DFT results

formula & symmetry & theory & abs(m$_{spin}$) on Pu (SOC) [Bohr magnetons] \\
\hline
Y4PuSe5 & Immm & r2SCAN & 4.95 \\